DFT results

r2SCAN + spin-orbit coupling predicts that electrons in SnGe3S4 [Pm] (remark: The undoped crystal's own electrons and holes change the coefficient by 10 μV/K or more up to 10¹⁸ per cm³ at 900 K, and the second set's often at heavier doping and lower temperature too. Those values hang on the gap, and on giving electrons and holes the same relaxation time. r2SCAN usually makes a gap too narrow. HSE06 gives these bands a gap of 1.45 eV) has a maximum PF/τ at 300 K with a Seebeck coefficient of at least 100 μV/K in magnitude of 10 ×10¹⁰ W/(m K² s).
r2SCAN + spin-orbit coupling predicts that electrons in hexagonal BaTiS3 [P63/mmc] (remark: The undoped crystal's own electrons and holes change the coefficient by 10 μV/K or more up to 10²⁰ per cm³ at 300 K, up to 10²⁰ at 600 K and up to 10²⁰ at 900 K, and the second set's often at heavier doping and lower temperature too. Those values hang on the overlap, and on giving electrons and holes the same relaxation time. r2SCAN can close a real gap. HSE06 gives these bands a gap of 0.17 eV) has a maximum power factor per unit relaxation time (PF/τ) at 300 K of 8.4 ×10¹⁰ W/(m K² s), a maximum power factor per unit relaxation time (PF/τ) at 600 K of 20 ×10¹⁰ W/(m K² s) and a maximum power factor per unit relaxation time (PF/τ) at 900 K of 23 ×10¹⁰ W/(m K² s).